Compound	Space group	Theory	44 component of the elastic stiffness tensor in Voigt notation [GPa]	55 component of the elastic stiffness tensor in Voigt notation [GPa]	66 component of the elastic stiffness tensor in Voigt notation [GPa]
KAsO3	P212121	r2SCAN	6.2	10.3	19.5